r2SCAN predicts that Ba$_4$PbO$_6$ (R$\bar{3}$c) has a net moment of 0.00 μB per atom. r2SCAN gives Ac6OsO12 (R-3) a net moment of 0.11 μB per atom.